{"formula": "cubic Co₃MnSe₄", "sg": "P4̄3m", "xc": "PBEsol+SOC", "remark": "doubtful; other calculations of this phase find no net moment", "magnetic moment [μB/formula unit]": 3.90}
{"formula": "Ac2MgSnO6", "sg": "R-3", "xc": "r²SCAN", "magnetic moment [μB/formula unit]": 0.00}
{"formula": "Li2MgHg", "sg": "Fm-3m", "xc": "r²SCAN", "magnetic moment [μB/formula unit]": 0.00}
{"formula": "rhombohedral In₂MgNa₂S₅", "sg": "R3m", "xc": "r²SCAN", "magnetic moment [μB/formula unit]": 0.00}
{"formula": "tetragonal InY₂Si₂", "sg": "P4/mbm", "xc": "r²SCAN", "magnetic moment [μB/formula unit]": 0.00}
{"formula": "Bi2MgSnS5", "sg": "P3m1", "xc": "r²SCAN", "magnetic moment [μB/formula unit]": 0.00}
{"formula": "orthorhombic Ni₄FeMn", "sg": "Pmmm", "xc": "AM05", "remark": "another spin order may be lower", "magnetic moment [μB/formula unit]": 7.54}
{"formula": "hexagonal NpCl₃", "sg": "P6₃/m", "xc": "HSE06+SOC", "remark": "other calculations of this phase find no net moment", "magnetic moment [μB/formula unit]": 3.67}